| formula | symmetry | functional | result | experiment |
|---|---|---|---|---|
| rhombohedral BaIrSi2 | R-3m | r2SCAN meta-GGA | energy above hull 71 meV/atom; cohesive energy 5.32 eV/atom; states at Fermi level 0.65 per eV per atom; unenhanced Sommerfeld coefficient 6.12 mJ/(mol K²); density 7.36 g/cm³; formation energy with spin-orbit coupling -0.697 eV/atom | - |
| tetragonal CaMnRhAs2 | I-4m2 | r2SCAN meta-GGA | energy above hull 97 meV/atom; cohesive energy 4.10 eV/atom; states at Fermi level 0.41 per eV per atom; unenhanced Sommerfeld coefficient 4.80 mJ/(mol K²); density 6.17 g/cm³ | - |
| La3TaO7 | P-1 | r2SCAN meta-GGA | vibrational entropy (50 K) 21 J/(mol K); vibrational entropy (100 K) 72 J/(mol K); vibrational entropy (200 K) 175 J/(mol K); vibrational entropy (298 K) 258 J/(mol K); vibrational entropy (600 K) 430 J/(mol K); vibrational entropy (1000 K) 565 J/(mol K) | - |
| rhombohedral Mg2ZnTeO6 | R3 | r2SCAN meta-GGA | isochoric heat capacity (50 K) 19 J/(mol K); isochoric heat capacity (100 K) 61 J/(mol K); isochoric heat capacity (200 K) 139 J/(mol K); isochoric heat capacity (298 K) 183 J/(mol K); isochoric heat capacity (600 K) 229 J/(mol K); isochoric heat capacity (1000 K) 242 J/(mol K) | - |
| B1 MgTe | - | r2SCAN meta-GGA | mean linear thermal expansion coefficient at 300 K 19.70 10⁻⁶/K; mean Grüneisen parameter at 300 K 1.970; heat capacity at constant pressure at 300 K 49.70 J/(mol K); entropy at 298.15 K 78.78 J/(mol K) | MgTe (phase not stated): standard entropy 74.5 J/(mol K) (298 K) |
| hexagonal CrAl5 | P6_322 | r2SCAN meta-GGA | lowest optical phonon at the zone centre (negative if imaginary) 157.9 cm⁻¹; mean linear thermal expansion coefficient at 300 K 10.88 10⁻⁶/K; thermal expansion coefficient across the c axis at 300 K 11.34 10⁻⁶/K; thermal expansion coefficient along the c axis at 300 K 9.955 10⁻⁶/K; mean Grüneisen parameter at 300 K 1.634; heat capacity at constant pressure at 300 K 132.12 J/(mol K) | - |
| monoclinic YNi4SnAl2 | C2/m | PBEsol+DMFT | electronic heat capacity coefficient γ 14.360 mJ/(mol K²) | - |
| orthorhombic DyGa | Cmcm | r2SCAN meta-GGA | energy above hull 0.0 meV/atom; states at Fermi level 0.55 per eV per atom; unenhanced Sommerfeld coefficient 2.60 mJ/(mol K²); density 8.16 g/cm³; net moment without 4f moments 0.24 μB per formula unit | - |